DFT results

According to HSE06 hybrid DFT, Si on C's site next to Si on C's site in 4H-SiC [P63mc] (remark: shallow levels aren't counted) has a highest charge state in which the defect is stable of 2 e and a q_min (most negative stable charge) of 0 e.